DFT results

We ran GGA-PBEsol on PtFePdNi (P2/m) and found that its mean bond length between the Pt site and its 12 nearest neighbours is 2.650 Å.